Simulation summary

r2SCAN+U run on MnNiO2F2 (P2/c), at 600 kelvin finished: lattice thermal conductivity = 7.2 W/mK, κ_lat without phonon-isotope scattering = 7.2 W/mK, lattice thermal conductivity at a grain size of 100 nm = 5.6 W/mK, lattice thermal diffusivity αL = 1.9 mm²/s, heat capacity at constant volume (Cv) = 3.80 MJ/(m³ K), anharmonic phonon linewidth as a percentage of phonon frequency (weighted by heat capacity) = 2.1
DFT-r2SCAN run on YSF (R-3m), at 600 kelvin finished: κph ∥ a = 3.1 W/mK, κL along b = 3.1 W/mK, lattice thermal conductivity along the c axis = 2.6 W/mK
DFT-r2SCAN run on TlAs2O6 (P-31m), at 600 K finished: κph ∥ a = 4.2 W/mK, κL along b = 4.2 W/mK, lattice thermal conductivity along the c axis = 0.57 W/mK
DFT-r2SCAN run on AlSiCN (P3m1), at 300 kelvin finished: lattice thermal conductivity = 300 W/mK, κ_lat without phonon-isotope scattering = 310 W/mK, lattice thermal conductivity at a grain size of 100 nm = 81 W/mK, lattice thermal diffusivity αL = 130 mm²/s, heat capacity at constant volume (Cv) = 2.27 MJ/(m³ K), anharmonic phonon linewidth as a percentage of phonon frequency (weighted by heat capacity) = 0.18
DFT-r2SCAN run on AlSeO4F (C2/c), at 300 kelvin finished: lattice thermal conductivity = 6.6 W/mK, κ_lat without phonon-isotope scattering = 6.6 W/mK, lattice thermal conductivity at a grain size of 100 nm = 5.1 W/mK, lattice thermal diffusivity αL = 2.7 mm²/s, heat capacity at constant volume (Cv) = 2.39 MJ/(m³ K), anharmonic phonon linewidth as a percentage of phonon frequency (weighted by heat capacity) = 1.8
r2SCAN+U run on CrVO4-type VPO4, at 600 kelvin finished: κph ∥ a = 12 W/mK, κL along b = 9.1 W/mK, lattice thermal conductivity along the c axis = 8.5 W/mK
r2SCAN+U run on Ca2MoO4 (Pbca), at 300 K finished: κph ∥ a = 6.3 W/mK, κL along b = 5.8 W/mK, lattice thermal conductivity along the c axis = 5.1 W/mK
DFT-r2SCAN run on Ni2TiMgSb2 (I-42d), at 600 kelvin finished: lattice thermal conductivity = 5.1 W/mK, κ_lat without phonon-isotope scattering = 5.2 W/mK, lattice thermal conductivity at a grain size of 100 nm = 3.7 W/mK, lattice thermal diffusivity αL = 2.2 mm²/s, heat capacity at constant volume (Cv) = 2.30 MJ/(m³ K), anharmonic phonon linewidth as a percentage of phonon frequency (weighted by heat capacity) = 1.3
r2SCAN+rVV10 run on 2H-WSe2 (P6_3/mmc), at 600 kelvin finished: lattice thermal conductivity = 19 W/mK, κ_lat without phonon-isotope scattering = 20 W/mK, lattice thermal conductivity at a grain size of 100 nm = 11 W/mK, lattice thermal diffusivity αL = 9.6 mm²/s, heat capacity at constant volume (Cv) = 1.97 MJ/(m³ K), anharmonic phonon linewidth as a percentage of phonon frequency (weighted by heat capacity) = 0.48
r2SCAN+U+rVV10 run on VBr2 (P-3m1), at 600 kelvin finished: lattice thermal conductivity = 4.2 W/mK, κ_lat without phonon-isotope scattering = 4.2 W/mK, lattice thermal conductivity at a grain size of 100 nm = 3.4 W/mK, lattice thermal diffusivity αL = 2.6 mm²/s, heat capacity at constant volume (Cv) = 1.60 MJ/(m³ K), anharmonic phonon linewidth as a percentage of phonon frequency (weighted by heat capacity) = 2.1
DFT-r2SCAN run on AgSiBO4 (I-4), at 600 kelvin finished: lattice thermal conductivity = 4.1 W/mK, κ_lat without phonon-isotope scattering = 4.1 W/mK, lattice thermal conductivity at a grain size of 100 nm = 3.5 W/mK, lattice thermal diffusivity αL = 1.3 mm²/s, heat capacity at constant volume (Cv) = 3.14 MJ/(m³ K), anharmonic phonon linewidth as a percentage of phonon frequency (weighted by heat capacity) = 3.8
r2SCAN+U run on ilmenite NiTiO3 (R-3), at 600 K finished: lattice thermal conductivity = 5.8 W/mK, κ_lat without phonon-isotope scattering = 5.8 W/mK, lattice thermal conductivity at a grain size of 100 nm = 4.3 W/mK, lattice thermal diffusivity αL = 1.5 mm²/s, heat capacity at constant volume (Cv) = 3.78 MJ/(m³ K), anharmonic phonon linewidth as a percentage of phonon frequency (weighted by heat capacity) = 4.6